First-principles data

With DFT (r2SCAN), we obtain for amorphous W68Ta21Si11 (remark: a learned potential made the glass; this method failed its lab check) a κ$_{tot}$ at 600 K of 9.81 W m⁻¹ K⁻¹.
Calculations on melt-quenched amorphous Ti$_{56}$Ta$_{18}$Si$_{14}$Zr$_{12}$ with DFT (r2SCAN) (remark: a learned potential made the glass; some cells are partly ordered; this method failed its lab check) yield a κ$_{tot}$ at 100 K of 1.80 W m⁻¹ K⁻¹, a κ$_{tot}$ at 150 K of 2.57 W m⁻¹ K⁻¹, a κ$_{tot}$ at 200 K of 3.29 W m⁻¹ K⁻¹, a κ$_{tot}$ at 250 K of 4.00 W m⁻¹ K⁻¹, a κ$_{tot}$ at 400 K of 6.13 W m⁻¹ K⁻¹ and a κ$_{tot}$ at 500 K of 7.57 W m⁻¹ K⁻¹.
With DFT (r2SCAN), we obtain for melt-quenched amorphous Ni$_{70}$B$_{30}$ (remark: a learned potential made the glass; this method failed its lab check) a κ$_{tot}$ at 100 K of 2.80 W m⁻¹ K⁻¹, a κ$_{tot}$ at 150 K of 4.09 W m⁻¹ K⁻¹, a κ$_{tot}$ at 200 K of 5.29 W m⁻¹ K⁻¹, a κ$_{tot}$ at 250 K of 6.46 W m⁻¹ K⁻¹, a κ$_{tot}$ at 400 K of 9.86 W m⁻¹ K⁻¹ and a κ$_{tot}$ at 500 K of 12.1 W m⁻¹ K⁻¹.
Calculations on amorphous W50Zr50 with DFT (r2SCAN) (remark: a learned potential made the glass; this method failed its lab check) yield a κ$_{tot}$ at 600 K of 10.6 W m⁻¹ K⁻¹.